Ge3Se2S in C2/m by r²SCAN -> field gradient Vzz (S) 0.96 ×10²¹ V/m², field gradient's asymmetry (S) 0.32, quadrupole coupling size (S) 1.61 MHz, highest NQR line (S) 0.817 MHz
Zr6C2N in P4_2/mnm, tetragonal by r²SCAN -> field gradient Vzz (C) 0.55 ×10²¹ V/m², field gradient's asymmetry (C) 0.28, field gradient Vzz (N) -0.46 ×10²¹ V/m², field gradient's asymmetry (N) 0.49, quadrupole coupling size (N) 0.230 MHz, highest NQR line (N) 0.200 MHz
ScCuIn5 in P4/mmm by r²SCAN -> field gradient Vzz (Sc) -0.41 ×10²¹ V/m², field gradient's asymmetry (Sc) 0.00, quadrupole coupling size (Sc) 2.20 MHz, highest NQR line (Sc) 0.471 MHz, field gradient Vzz (Cu) 0.55 ×10²¹ V/m², field gradient's asymmetry (Cu) 0.00
LiIn2GeBr5 in Cmc2_1, orthorhombic by r2SCAN+rVV10 -> field gradient Vzz (Li) 0.067 ×10²¹ V/m², field gradient's asymmetry (Li) 0.04, quadrupole coupling size (Li) 0.065 MHz, highest NQR line (Li) 0.033 MHz, field gradient Vzz (Ge) -3.20 ×10²¹ V/m², field gradient's asymmetry (Ge) 0.33
strontium nitride iodide (Sr2NI) in R-3m, rhombohedral by r2SCAN+rVV10 -> field gradient Vzz (Sr) 3.53 ×10²¹ V/m², field gradient's asymmetry (Sr) 0.00, quadrupole coupling size (Sr) 26.0 MHz, highest NQR line (Sr) 4.34 MHz, field gradient Vzz (N) 1.04 ×10²¹ V/m², field gradient's asymmetry (N) 0.00
La2Mg3Ni2In in Cm by r²SCAN -> field gradient Vzz (In) 4.24 ×10²¹ V/m², field gradient's asymmetry (In) 0.13, quadrupole coupling size (In) 79.1 MHz, highest NQR line (In) 13.2 MHz
NaBi2IrO6 in P21/c by r²SCAN -> field gradient Vzz (Na) 1.10 ×10²¹ V/m², field gradient's asymmetry (Na) 0.90, quadrupole coupling size (Na) 2.76 MHz, highest NQR line (Na) 1.55 MHz, field gradient Vzz (Bi) -31.2 ×10²¹ V/m², field gradient's asymmetry (Bi) 0.27
barium arsenate chloride (Ba5(AsO4)3Cl) in P6_3/m, hexagonal by r²SCAN -> field gradient Vzz (As) 1.30 ×10²¹ V/m², field gradient's asymmetry (As) 0.02, quadrupole coupling size (As) 9.77 MHz, highest NQR line (As) 4.89 MHz, field gradient Vzz (Cl) 2.52 ×10²¹ V/m², field gradient's asymmetry (Cl) 0.00
LaY2Cu in P4mm, tetragonal by r²SCAN -> field gradient Vzz (La) -8.40 ×10²¹ V/m², field gradient's asymmetry (La) 0.00, quadrupole coupling size (La) 41.8 MHz, highest NQR line (La) 8.96 MHz, field gradient Vzz (Cu) -1.18 ×10²¹ V/m², field gradient's asymmetry (Cu) 0.00
magnesium closo-dodecaborate (MgB12H12) in Cc, monoclinic by r2SCAN+rVV10 -> field gradient Vzz (Mg) 1.48 ×10²¹ V/m², field gradient's asymmetry (Mg) 0.60, quadrupole coupling size (Mg) 7.13 MHz, highest NQR line (Mg) 2.02 MHz
Sc6WTe2 in P-62m, hexagonal by r²SCAN -> field gradient Vzz (W) 17.7 ×10²¹ V/m², field gradient's asymmetry (W) 0.00, field gradient Vzz (Te) -2.51 ×10²¹ V/m², field gradient's asymmetry (Te) 0.00
Cu2MgO4 in I4_1/a, tetragonal by r²SCAN -> field gradient Vzz (Cu) -9.51 ×10²¹ V/m², field gradient's asymmetry (Cu) 0.32, quadrupole coupling size (Cu) 50.6 MHz, highest NQR line (Cu) 25.7 MHz, field gradient Vzz (Mg) 0.87 ×10²¹ V/m², field gradient's asymmetry (Mg) 0.00
La5AlSe4 in I4/m by r2SCAN+rVV10 -> field gradient Vzz (Al) 0.97 ×10²¹ V/m², field gradient's asymmetry (Al) 0.00, quadrupole coupling size (Al) 3.45 MHz, highest NQR line (Al) 1.04 MHz, field gradient Vzz (Se) 1.64 ×10²¹ V/m², field gradient's asymmetry (Se) 0.53
Y3CoBi in P2_1/m, monoclinic by r2SCAN+rVV10 -> field gradient Vzz (Bi) 12.1 ×10²¹ V/m², field gradient's asymmetry (Bi) 0.58, quadrupole coupling size (Bi) 123 MHz, highest NQR line (Bi) 20.0 MHz
SrPdGaSn in R3m by r²SCAN -> field gradient Vzz (Sn) -1.71 ×10²¹ V/m², field gradient's asymmetry (Sn) 0.00
La3Nb2N6 in I4/mmm by r²SCAN -> field gradient Vzz (Nb) 14.9 ×10²¹ V/m², field gradient's asymmetry (Nb) 0.00, quadrupole coupling size (Nb) 115 MHz, highest NQR line (Nb) 19.2 MHz
Sc4ZrNi2Bi in I4/mcm, tetragonal by r²SCAN -> field gradient Vzz (Sc) 1.12 ×10²¹ V/m², field gradient's asymmetry (Sc) 0.88, quadrupole coupling size (Sc) 5.98 MHz, highest NQR line (Sc) 1.17 MHz, field gradient Vzz (Zr) 10.5 ×10²¹ V/m², field gradient's asymmetry (Zr) 0.00
La3AlSn2 in Pnma, orthorhombic by r²SCAN -> field gradient Vzz (Al) -1.75 ×10²¹ V/m², field gradient's asymmetry (Al) 0.16, quadrupole coupling size (Al) 6.20 MHz, highest NQR line (Al) 1.85 MHz
Ca3LaSn2 in Pmc2_1, orthorhombic by r²SCAN -> field gradient Vzz (La) -3.60 ×10²¹ V/m², field gradient's asymmetry (La) 0.23, quadrupole coupling size (La) 17.9 MHz, highest NQR line (La) 3.83 MHz
Y5Ni2 in C2/c, monoclinic by r²SCAN -> field gradient Vzz (Ni) 6.13 ×10²¹ V/m², field gradient's asymmetry (Ni) 0.92, quadrupole coupling size (Ni) 24.0 MHz, highest NQR line (Ni) 13.6 MHz
Mg2ZnF6 in Pnnm, orthorhombic by r²SCAN -> field gradient Vzz (Mg) 0.51 ×10²¹ V/m², field gradient's asymmetry (Mg) 0.71, quadrupole coupling size (Mg) 2.47 MHz, highest NQR line (Mg) 0.686 MHz, field gradient Vzz (Zn) -3.26 ×10²¹ V/m², field gradient's asymmetry (Zn) 0.71
ordered Ba0.5Ca0.5MgGe in P-3m1, trigonal by r²SCAN -> field gradient Vzz (Ge) 1.07 ×10²¹ V/m², field gradient's asymmetry (Ge) 0.00, quadrupole coupling size (Ge) 5.08 MHz, highest NQR line (Ge) 0.846 MHz
Sr3OsN3 in P6_3/m, hexagonal by r²SCAN -> field gradient Vzz (Sr) 6.99 ×10²¹ V/m², field gradient's asymmetry (Sr) 0.03, quadrupole coupling size (Sr) 51.6 MHz, highest NQR line (Sr) 8.59 MHz, field gradient Vzz (N) -0.87 ×10²¹ V/m²
CrIrO4 in P2/c, monoclinic by r2SCAN+U -> field gradient Vzz (Cr) 1.81 ×10²¹ V/m², field gradient's asymmetry (Cr) 0.95, quadrupole coupling size (Cr) 6.57 MHz, highest NQR line (Cr) 3.75 MHz
germanium(II) fluoride (GeF2) in P2_12_12_1, orthorhombic by r2SCAN+rVV10 -> field gradient Vzz (Ge) -18.5 ×10²¹ V/m², field gradient's asymmetry (Ge) 0.53, quadrupole coupling size (Ge) 87.8 MHz, highest NQR line (Ge) 14.3 MHz
RuSiON5H12F7 in Pc, monoclinic by r2SCAN+rVV10 -> field gradient Vzz (O) 8.95 ×10²¹ V/m², field gradient's asymmetry (O) 0.02, quadrupole coupling size (O) 5.54 MHz, highest NQR line (O) 1.66 MHz
Ca2FeTeO6 in P-1, triclinic by r2SCAN+U -> field gradient Vzz (Ca) -2.83 ×10²¹ V/m², field gradient's asymmetry (Ca) 0.58, quadrupole coupling size (Ca) 2.79 MHz, highest NQR line (Ca) 0.577 MHz, field gradient Vzz (Fe) 15.1 ×10²¹ V/m², field gradient's asymmetry (Fe) 0.10
SrMo2O5(SeO3)2 in P-1 by r2SCAN+rVV10 -> field gradient Vzz (Sr) 6.37 ×10²¹ V/m², field gradient's asymmetry (Sr) 0.80, quadrupole coupling size (Sr) 47.0 MHz, highest NQR line (Sr) 7.41 MHz
Ag2HgOCl2 in Cmc21 by r²SCAN -> field gradient Vzz (Cl) 6.35 ×10²¹ V/m², field gradient's asymmetry (Cl) 0.96, quadrupole coupling size (Cl) 12.5 MHz, highest NQR line (Cl) 7.17 MHz
Y2Pd4ZnAl3 in P-4m2, tetragonal by r²SCAN -> field gradient Vzz (Y) 3.21 ×10²¹ V/m², field gradient's asymmetry (Y) 0.21, field gradient Vzz (Zn) -0.50 ×10²¹ V/m², field gradient's asymmetry (Zn) 0.00, quadrupole coupling size (Zn) 1.46 MHz, highest NQR line (Zn) 0.438 MHz
C2H5Cl3O in Pca2_1, orthorhombic by r2SCAN+rVV10 -> field gradient Vzz (O) 15.3 ×10²¹ V/m², field gradient's asymmetry (O) 0.96, quadrupole coupling size (O) 9.45 MHz, highest NQR line (O) 2.52 MHz
Y5SnSe5 in C2/m, monoclinic by r2SCAN+rVV10 -> field gradient Vzz (Sn) 1.99 ×10²¹ V/m², field gradient's asymmetry (Sn) 0.71